Calculated properties

When La2CoTiO6 (space group P21/c) is calculated with r2SCAN+U, the rms displacement u_rms of Ti along [100] at T = 298 K is 0.063 Å, the √⟨u_b²⟩ of Ti at 298 K is 0.065 Å, the root mean square atomic displacement (Ti, ∥ c, 298 K) is 0.063 Å, the rms displacement u_rms of O along [100] at T = 298 K is 0.082 Å, the √⟨u_b²⟩ of O at 298 K is 0.086 Å and the root mean square atomic displacement (O, ∥ c, 298 K) is 0.084 Å.
We ran r2SCAN on ZrSmF7 (space group P2_1/c) and found that its rms displacement u_rms of F along [100] at T = 298 K is 0.131 Å, its √⟨u_b²⟩ of F at 298 K is 0.137 Å and its root mean square atomic displacement (F, ∥ c, 298 K) is 0.132 Å.
We ran r2SCAN+rVV10 on MnBi6Te10 (space group R-3m) and found that its root mean square atomic displacement (Bi, ∥ c, 298 K) is 0.134 Å, its Bi RMS displacement ⊥ c at 298 K is 0.111 Å, its root mean square atomic displacement (Mn, ∥ c, 298 K) is 0.135 Å, its Mn RMS displacement ⊥ c at 298 K is 0.117 Å, its root mean square atomic displacement (Te, ∥ c, 298 K) is 0.117 Å and its Te RMS displacement ⊥ c at 298 K is 0.104 Å.
We ran r2SCAN+U on Cr2AlInO6 (space group R3) and found that its root mean square atomic displacement (O, ∥ c, 298 K) is 0.067 Å and its O RMS displacement ⊥ c at 298 K is 0.063 Å.
When Dy4B6O15 (space group C2/c) is calculated with r2SCAN, the rms displacement u_rms of Dy along [100] at T = 298 K is 0.062 Å, the √⟨u_b²⟩ of Dy at 298 K is 0.065 Å, the root mean square atomic displacement (Dy, ∥ c, 298 K) is 0.063 Å, the rms displacement u_rms of B along [100] at T = 298 K is 0.065 Å, the √⟨u_b²⟩ of B at 298 K is 0.061 Å and the root mean square atomic displacement (B, ∥ c, 298 K) is 0.064 Å.
When PdPtF6 (space group P21/c) is calculated with r2SCAN, the rms displacement u_rms of Pd along [100] at T = 298 K is 0.094 Å, the √⟨u_b²⟩ of Pd at 298 K is 0.092 Å, the root mean square atomic displacement (Pd, ∥ c, 298 K) is 0.098 Å, the rms displacement u_rms of Pt along [100] at T = 298 K is 0.088 Å, the √⟨u_b²⟩ of Pt at 298 K is 0.086 Å and the root mean square atomic displacement (Pt, ∥ c, 298 K) is 0.090 Å.
We ran r2SCAN on Na2PtTeO6 (space group P-31c) and found that its root mean square atomic displacement (Na, ∥ c, 298 K) is 0.103 Å, its Na RMS displacement ⊥ c at 298 K is 0.105 Å, its root mean square atomic displacement (Pt, ∥ c, 298 K) is 0.073 Å, its Pt RMS displacement ⊥ c at 298 K is 0.058 Å, its root mean square atomic displacement (Te, ∥ c, 298 K) is 0.078 Å and its Te RMS displacement ⊥ c at 298 K is 0.059 Å.
When Rb2GeF6 (space group P-3m1) is calculated with r2SCAN, the root mean square atomic displacement (Rb, ∥ c, 298 K) is 0.149 Å, the Rb RMS displacement ⊥ c at 298 K is 0.126 Å, the root mean square atomic displacement (Ge, ∥ c, 298 K) is 0.117 Å, the Ge RMS displacement ⊥ c at 298 K is 0.102 Å, the root mean square atomic displacement (F, ∥ c, 298 K) is 0.151 Å and the F RMS displacement ⊥ c at 298 K is 0.136 Å.
When YMgInS4 (space group Imma) is calculated with r2SCAN, the rms displacement u_rms of Y along [100] at T = 298 K is 0.105 Å, the √⟨u_b²⟩ of Y at 298 K is 0.094 Å, the root mean square atomic displacement (Y, ∥ c, 298 K) is 0.104 Å, the rms displacement u_rms of Mg along [100] at T = 298 K is 0.111 Å, the √⟨u_b²⟩ of Mg at 298 K is 0.123 Å and the root mean square atomic displacement (Mg, ∥ c, 298 K) is 0.116 Å.
When Mg2SiO4 (space group Cmc2_1) is calculated with r2SCAN, the rms displacement u_rms of O along [100] at T = 298 K is 0.065 Å, the √⟨u_b²⟩ of O at 298 K is 0.063 Å and the root mean square atomic displacement (O, ∥ c, 298 K) is 0.063 Å.
We ran r2SCAN+rVV10 on Be2(AsO4)(OH)·2H2O (space group P2_1/c) and found that its rms displacement u_rms of Be along [100] at T = 298 K is 0.105 Å, its √⟨u_b²⟩ of Be at 298 K is 0.098 Å, its root mean square atomic displacement (Be, ∥ c, 298 K) is 0.104 Å, its rms displacement u_rms of H along [100] at T = 298 K is 0.181 Å, its √⟨u_b²⟩ of H at 298 K is 0.164 Å and its root mean square atomic displacement (H, ∥ c, 298 K) is 0.166 Å.
We ran r2SCAN on VSrKO4 (space group P2_12_12_1) and found that its rms displacement u_rms of V along [100] at T = 298 K is 0.077 Å, its √⟨u_b²⟩ of V at 298 K is 0.079 Å, its root mean square atomic displacement (V, ∥ c, 298 K) is 0.077 Å, its rms displacement u_rms of O along [100] at T = 298 K is 0.115 Å, its √⟨u_b²⟩ of O at 298 K is 0.112 Å and its root mean square atomic displacement (O, ∥ c, 298 K) is 0.114 Å.
We ran r2SCAN on Cu2ThP2 (space group P-3m1) and found that its root mean square atomic displacement (Th, ∥ c, 298 K) is 0.073 Å, its Th RMS displacement ⊥ c at 298 K is 0.068 Å, its root mean square atomic displacement (Cu, ∥ c, 298 K) is 0.096 Å, its Cu RMS displacement ⊥ c at 298 K is 0.105 Å, its root mean square atomic displacement (P, ∥ c, 298 K) is 0.074 Å and its P RMS displacement ⊥ c at 298 K is 0.078 Å.
When NbFeCa2O6 (space group P2_1/c) is calculated with r2SCAN+U, the rms displacement u_rms of Nb along [100] at T = 298 K is 0.057 Å, the √⟨u_b²⟩ of Nb at 298 K is 0.057 Å, the root mean square atomic displacement (Nb, ∥ c, 298 K) is 0.057 Å, the rms displacement u_rms of O along [100] at T = 298 K is 0.079 Å, the √⟨u_b²⟩ of O at 298 K is 0.079 Å and the root mean square atomic displacement (O, ∥ c, 298 K) is 0.080 Å.
We ran r2SCAN+rVV10 on AuK5O2Te (space group P4/mmm) and found that its root mean square atomic displacement (Te, ∥ c, 298 K) is 0.131 Å and its Te RMS displacement ⊥ c at 298 K is 0.129 Å.
We ran r2SCAN+rVV10 on Cs2P2Se6 (space group Immm) and found that its rms displacement u_rms of Cs along [100] at T = 298 K is 0.169 Å, its √⟨u_b²⟩ of Cs at 298 K is 0.169 Å, its root mean square atomic displacement (Cs, ∥ c, 298 K) is 0.173 Å, its rms displacement u_rms of P along [100] at T = 298 K is 0.146 Å, its √⟨u_b²⟩ of P at 298 K is 0.167 Å and its root mean square atomic displacement (P, ∥ c, 298 K) is 0.134 Å.